DFT results

Formula; Symmetry; Functional; Result
Ca2SnPbO6; Fm-3m; r2SCAN; conventional cell volume (40 atoms) 555.0 Å³
Ba₃SrZn₈Al₂Sn₆; Fmm2; HSE06; conventional cell volume (80 atoms) 1966 Å³
hafnium disilicide; P2₁/m; r2SCAN; "conventional cell volume (6 atoms) 97.15 Å³; volume per atom 16.19 Å³"
BaSrGa₂Ge₂; P4mm; r2SCAN; "conventional cell volume 165.0 Å³; number of formula units Z 1"
ZrRuCoAl; F4̄3m; PBEsol; conventional cell volume (16 atoms) 228.8 Å³
Au₂Pd₃In; P6̄m2; LDA; "conventional cell volume 97.07 Å³; number of atoms in the cell 6; volume per atom 16.18 Å³"
Cu₆MgGe; Amm2; PBEsol; "conventional cell volume 597.3 Å³; number of atoms in the cell 48; volume per atom 12.44 Å³"
Cd2AlNO2; Cmc21; PBEsol+D3(BJ); conventional cell volume (Z = 4) 324.0 Å³
FeNi5; P4/mmm; PBEsol; conventional cell volume (6 atoms) 63.09 Å³
Sn2P2S6; R-3; rev-vdW-DF2; "conventional cell volume (hexagonal axes, 30 atoms) 744.0 Å³; volume per atom 24.80 Å³"
Sc3P2S; Immm; r2SCAN; conventional cell volume (Z = 2) 221.2 Å³
Nb₈Fe₇IrSb₈; Imm2; r2SCAN; conventional cell volume (48 atoms) 852.0 Å³